Simulation summary

Calculations on rhombohedral AlInO3 [R-3c, no. 167] with DFT (r2SCAN) yield a conventional cell volume (hexagonal axes) of 297.4 Å³ and a number of formula units Z of 6.
With DFT (r2SCAN), we obtain for monoclinic Ga3BNAs3 [Cm, no. 8] a conventional cell volume (16 atoms) of 282.0 Å³.